DFT results

Q: What does r2SCAN meta-GGA give for copper molybdate [P42/m, #84]?
A: The total spin moment per formula unit is 0.00 μB.

Task: estimate the HSE06 hybrid DFT result for Fe5Pt2Pd2Ni [P4mm, #99] (remark: another spin order may be lower).
Answer: magnetic moment 18.29 μB/formula unit